C17H14ClNO2 (P-1)
functional: r2SCAN+rVV10
electric field gradient Vzz at N: -10.8 ×10²¹ V/m²
EFG asymmetry parameter η at the N site: 0.85
magnitude of the N quadrupole coupling constant: 5.33 MHz
highest NQR transition frequency for N: 5.13 MHz
electric field gradient Vzz at Cl: 34.8 ×10²¹ V/m²
EFG asymmetry parameter η at the Cl site: 0.11